r2SCAN gives hexagonal BiC₂Hf₄P [P6̄m2] a wavelength (dip in reflectance) of 400 nm and a reflectance (dip in reflectance) of 35 %.
r2SCAN gives ZrRhPdSn [F-43m] a wavelength (dip in reflectance) of 740 nm and a reflectance (dip in reflectance) of 39 %.
r2SCAN predicts that tetragonal BaCu₄Ga₂ [I4/mcm] has a wavelength (dip in reflectance) of 420 nm and a reflectance (dip in reflectance) of 44 %.
r2SCAN gives Sc6Ni5Zn [Cmmm] a wavelength (dip in reflectance) of 570 nm and a reflectance (dip in reflectance) of 33 %.
r2SCAN predicts that tetragonal GaPd₄SnZn₂ [P4/mmm] has a wavelength (dip in reflectance) of 520 nm and a reflectance (dip in reflectance) of 32 %.
r2SCAN gives tetragonal Ir₈W [I4/mmm] a wavelength (dip in reflectance) of 720 nm and a reflectance (dip in reflectance) of 67 %.
r2SCAN predicts that tetragonal Ga₃V [I4/mmm] has a wavelength (dip in reflectance) of 400 nm and a reflectance (dip in reflectance) of 51 %.
r2SCAN predicts that hexagonal Au₂In₃IrY₃ [P6̄2m] has a wavelength (dip in reflectance) of 410 nm and a reflectance (dip in reflectance) of 40 %.
r2SCAN gives cubic MgSr [Pm3̄m] a wavelength (dip in reflectance) of 700 nm and a reflectance (dip in reflectance) of 51 %.
r2SCAN predicts that trigonal GaO₆PbTe [P3̄1c] has a wavelength (dip in reflectance) of 390 nm and a reflectance (dip in reflectance) of 11 %.
r2SCAN predicts that hexagonal Al₅Ba₂InSr₃ [P6̄m2] has a wavelength (dip in reflectance) of 480 nm and a reflectance (dip in reflectance) of 45 %.
r2SCAN predicts that monoclinic GeNb₈Sn₂ [C2/m] has a wavelength (dip in reflectance) of 420 nm and a reflectance (dip in reflectance) of 51 %.
r2SCAN gives rhombohedral GePSc₂ [R3̄m] a wavelength (dip in reflectance) of 510 nm and a reflectance (dip in reflectance) of 40 %.